Calculated properties

Mo2STe3 (P3m1, trigonal), P3m1 order with 18% unlike pairs; DFT-LDA; ΔE_f: -0.45 eV atom⁻¹
CsKGeBr4 (I4mm); r2SCAN+rVV10; ⟨q_Bader⟩(Cs): 0.85 e; ⟨q_Bader⟩(K): 0.88 e; ⟨q_Bader⟩(Ge): 0.99 e; ⟨q_Bader⟩(Br): -0.68 e
Bi3In3S8 (R-3m, rhombohedral); HSE06+SOC; intrinsic charge-carrier density (n_i, 300 K): 2.2e+21 cm^-3; intrinsic charge-carrier density (n_i, 600 K): 2.2e+21 cm^-3; intrinsic charge-carrier density (n_i, 900 K): 2.2e+21 cm^-3
RbMgCrF6 (Imma, orthorhombic); r2SCAN+U shifted to the HSE06 gap; E_onset (direct absorption, α = 1/μm): 5.45 eV; calculated absorption onset energy minus bandgap: 0.32 eV; E_onset (direct absorption, α = 10/μm): 7.96 eV; coefficient of direct absorption for 589 nm light: 0.00 per μm; ideal solar conversion efficiency of a 0.5 micron thick PV cell without phonon-assisted absorption: 0.0 %
NiMn2SnO6 (P1, triclinic); r2SCAN+U; ⟨q_Bader⟩(Ni): 1.35 e; ⟨q_Bader⟩(Mn): 1.83 e; ⟨q_Bader⟩(Sn): 2.52 e; ⟨q_Bader⟩(O): -1.26 e
As2SeS2 (Pmn21); r2SCAN+rVV10; ρ_calc: 3.63 g/cm^3; signed distance to the hull of all other phases (positive above): 22 meV per atom; atomisation energy per atom: 3.14 eV atom⁻¹
C40 tantalum digermanide; Eliashberg theory (on r2SCAN's linear response, with PBEsol's spin-orbit correction); r2SCAN electronic specific heat coefficient γ, including any spin-orbit correction: 4.47 mJ/(mol K²); T_c (anisotropic Eliashberg, r2SCAN, any SOC correction included): 2.6 K; electron-phonon interaction constant λ: 0.58; isotropic Eliashberg T_c: 2.5 K; relative width of the superconducting gap distribution on the Fermi surface in r2SCAN, with any spin-orbit coupling correction: 26 %; intrinsic London penetration depth from r²SCAN, with any correction for spin-orbit coupling: 65 nm [expt.: superconducting temperature 1.93 K (C40, bulk specimen)]
Fe5Ir4 (I4/mmm, tetragonal); vdW-DF (remark: not the ground state); D(E) averaged from about 0.4 eV below to about 0.4 eV above E_F: 1.236 states/eV per atom; spin polarisation in the vicinity of the Fermi level: -6.29 %; maximum local spin moment: 2.561 Bohr magnetons
FrAcO2 (P63/mmc); r2SCAN shifted to the HSE06 gap; long-wavelength limit of the optical refractive index n_∞: 1.95; ε_∞: 3.79; n at 589 nm: 1.99; double refraction at long wavelengths: 0.042; Δn(589 nm): 0.043; Abbe number: 31
HfW2Mn9 (R-3m, rhombohedral); r2SCAN meta-GGA; modulus of rigidity (G): 90.8 GPa; Young's modulus E: 211 GPa; Poisson's ratio (μ): 0.16; ρ_calc: 10.5 g/cm^3; bulk modulus of elasticity: 104 GPa; A_U: 0.01
Ti5Fe4Cu (P4/mmm, tetragonal); r2SCAN meta-GGA; real part of the dielectric function at 633 nm: 7.1; imaginary part of the relative permittivity at 633 nm: 26
RuGe(100) with a hexagonal CdS(11-20) overlayer; r2SCAN+rVV10; work of interfacial separation: 1.34 J/m2; minimum distance across the interface d_min: 2.32 Å; interface dipole Δ: 0.47 eV
LaY2P3 (P-3m1); r2SCAN meta-GGA; onset of interband transitions: 0.55 eV; fraction of incident sunlight absorbed by an opaque specimen: 64 %; daylight transmittance of a 10 nm film: 43 %; hyperbolic spectral bandwidth Δ(ħω): 0.00 eV; ⟨ε_2^inter⟩ (800–2500 nm): 7.9
NaZn4As3 (R-3m, rhombohedral), p-type transport; r2SCAN+SOC (remark: The undoped crystal's own electrons and holes change the coefficient by 10 μV/K or more up to 10¹⁹ per cm³ at 600 K and up to 10²⁰ at 900 K, and the second set's often at heavier doping and lower temperature too. Those values, of which some even have their sign reversed, hang on the gap, and on giving electrons and holes the same relaxation time. r2SCAN usually makes a gap too narrow. HSE06 gives these bands a gap of 0.66 eV); S at carrier concentration 1e+18 cm⁻³ and T = 900 K: -170 uV/K; S at carrier concentration 1e+19 cm⁻³ and T = 900 K: -81 uV/K; S at carrier concentration 1e+20 cm⁻³ and T = 900 K: 188 uV/K; S at carrier concentration 1e+21 cm⁻³ and T = 900 K: 87 uV/K
Zn2MnSiO6 (P21, monoclinic); r2SCAN+U; effective mass of electrons: 3.10 m0
Ca4Zr3O10 (I4/mmm); DFT (PBEsol); lowest zone-center optical phonon frequency (negative if imaginary): -173.7 cm⁻¹; ε_∞ (isotropic average): 4.504; long-wavelength index of refraction (isotropic average): 2.122; signed birefringence (n_ε − n_ω): 0.024